First-principles data

| Formula | Symmetry | System | Method | Remark | Result |
|---|---|---|---|---|---|
| Ca2Pd6B | Fm-3m | (331) surface | DFT-PBEsol | - | surface energy γ 1.58 J/m2 |
| triclinic LiS8 | P-1 | - | optB88-vdW | - | V/N 20.9 Å³/atom |
| trigonal Cd2SeTe5Zn4 | P3m1 | - | DFT-r2SCAN | - | elastic modulus C33 92.15 GPa; elastic modulus C44 17.12 GPa; VRH Poisson's ratio 0.312; longitudinal wave velocity of the polycrystalline aggregate 3.624 km s⁻¹; aggregate shear-wave velocity VS 1.893 km s⁻¹; Debye temperature ΘD from the average sound velocity 204.2 K |
| tetragonal AgAu | P4/mmm | 3 + 3 superlattice | WC | - | DOS within ~0.4 eV of EF 0.290 states/eV per atom |
| tetragonal AsBr2Ca3Cl | P4/mmm | - | r2SCAN with spin–orbit coupling | - | r²SCAN bandgap including SOC 1.92 eV |
| orthorhombic Al2Ga4P4S3 | Cmc21 | - | DFT-HSE06 | - | calculated Eg^dir 3.04 eV; calculated Eg^SOC 2.99 eV; crystallographic density Dx 3.31 g/cm³; ΔE vs. competing phases 36 meV atom⁻¹ |
| triclinic ordered GeSe0.25S0.75 | P-1 | substitutional iron impurity at the germanium site | the study of a defect in HSE06 (in r2SCAN+rVV10's lattice) | - | HSE06 acceptor ionisation energy of the defect, measured from the top of the valence band 1.40 eV; deepest defect transition level measured from the nearer of the VBM and CBM (HSE06) 0.24 eV |
| cubic InNiRuZr(110) surface | F-43m | 6.7 Å film | DFT-r2SCAN | - | calculated band gap Eg 0.00 eV |
| tetragonal EuGe3Pd(100) surface | I4mm | 6.6 Å film | DFT-r2SCAN | - | DOS within ~0.2 eV of EF 0.720 states/eV per atom; spin polarization near the Fermi level 42.75 %; max. atomic spin moment ms 6.889 μ_B |
| orthorhombic Al2LaO6Sc(100) surface | Imm2 | 7.9 Å film | DFT-PBEsol | doubtful: the cell's symmetry or starting geometry may have kept it from a lower structure | surface energy γ 1.68 J/m2 |
| orthorhombic Cu3NbS2Se2 | Cmm2 | conduction electrons | r2SCAN with spin–orbit coupling | - | Seebeck coefficient S at T = 600 K and doping concentration 1e+18 cm⁻³ -701 μV/K; Seebeck coefficient S at T = 600 K and doping concentration 1e+19 cm⁻³ -503 μV/K; Seebeck coefficient S at T = 600 K and doping concentration 1e+20 cm⁻³ -306 μV/K; Seebeck coefficient S at T = 600 K and doping concentration 1e+21 cm⁻³ -125 μV/K |
| Ag4In4Se5S3 | P1 | +1% biaxial strain in the (001) plane | DFT-HSE06 | - | V/N 27.2 Å³/atom |
| Ba2AlBiO6 | Fm-3m | - | DFT-HSE06 | - | V/N 13.3 Å³/atom |
| Tl2AgCaBr5 | Cmc21 | - | r2SCAN+rVV10 | - | ΔE_hull 13 meV atom⁻¹; cohesive energy Ec 3.24 eV/atom; crystallographic density Dx 5.73 g/cm³; heat of formation with spin-orbit effects included -1.250 eV/atom |
| tetragonal FeRu | P4/mmm | - | DFT-r2SCAN | - | formation enthalpy 0.05 eV/atom |
| rhombohedral Fe3Hf2Ir | R-3m | - | DFT-r2SCAN | - | rigidity modulus 95.3 GPa; Young's modulus 243 GPa; transverse contraction ratio 0.27; crystallographic density Dx 13.1 g/cm³; bulk modulus (K) 180 GPa; universal elastic anisotropy (AU) 0.27 |